With r²SCAN, we obtain for CaMgSiH (Pnma) a ρ of 2.27 g/cm³, a cohesive energy per atom of 2.99 eV/atom and a total DOS at the Fermi energy of 0.35 per eV per atom.